HfTi<sub>3</sub>O<sub>5</sub> (C2/m, #12) / PET-OMat, harmonic, at constant volume, on a structure that the potential relaxed and DFT didn't / harmonic vibrational heat capacity at T = 298 K using a machine-learning force field (MLFF): 176.4 J/(mol K)
Zr2MoCN (C2) / PBEsol+DMFT / Sommerfeld constant: 4.320 mJ/(mol K²)
MgCr<sub>2</sub>Pd<sub>8</sub> (C2/m, #12) / r2SCAN meta-GGA / energy above the hull (EAH): 17 meV/atom / crystal binding energy relative to isolated atoms: 4.03 eV/atom / total density of states (TDOS) at E<sub>F</sub>: 0.78 per eV per atom / γ<sub>band</sub>: 20.1 mJ/(mol K²) / crystal density: 9.93 g/cm3
TaMoN (P4/nmm, #129) / DFT (PBEsol) / lowest zone-centre optic mode frequency (negative when imaginary): 111.6 cm-1 / average linear CTE at 300 K: 5.001 ppm/°C / Grüneisen constant γ at 300 K: 1.763 / Cp (300 K): 61.83 J/(mol K) / standard entropy at 298.15 K: 67.77 J/(mol K)
CaCo<sub>2</sub>Si<sub>2</sub>, (100) thin film, ca. 10 Å thick, outermost cobalt exchanged for nickel / PBEsol+DMFT / Sommerfeld constant: 11.555 mJ/(mol K²)
La<sub>2</sub>ZnIn<sub>3</sub> (Fmmm, #69) / r2SCAN meta-GGA / energy above the hull (EAH): 26 meV/atom / crystal binding energy relative to isolated atoms: 3.36 eV/atom / total density of states (TDOS) at E<sub>F</sub>: 0.62 per eV per atom / γ<sub>band</sub>: 8.70 mJ/(mol K²) / crystal density: 6.98 g/cm3
MgIrGe (P-62m, #189) / r2SCAN meta-GGA / energy above the hull (EAH): 63 meV/atom / crystal binding energy relative to isolated atoms: 4.71 eV/atom / total density of states (TDOS) at E<sub>F</sub>: 0.27 per eV per atom / γ<sub>band</sub>: 1.92 mJ/(mol K²) / crystal density: 10.07 g/cm3 / SOC-corrected formation energy: -0.455 eV/atom
La<sub>2</sub>Rh<sub>4</sub>Sn<sub>3</sub>As (P-4m2, #115) / r2SCAN meta-GGA / energy above the hull (EAH): 82 meV/atom / crystal binding energy relative to isolated atoms: 5.07 eV/atom / total density of states (TDOS) at E<sub>F</sub>: 0.51 per eV per atom / γ<sub>band</sub>: 11.9 mJ/(mol K²) / crystal density: 8.79 g/cm3 / SOC-corrected formation energy: -0.839 eV/atom